DFT results

formula & space group & method & N(E$_{F}$) [per eV per atom] \\
\hline
platinum arsenide (Pt$_{3}$As$_{2}$) & Ibam, orthorhombic & DFT-r2SCAN & 0.26 \\
barium tin germanide (BaSn$_{3}$Ge) & Cm, monoclinic & DFT-r2SCAN & 0.36 \\